Simulation summary

Q: What does SOGGA give for tetragonal ZrNiCuSi₂ (I4̄m2)?
A: The unit cell volume (Z = 2) is 135.9 Å³.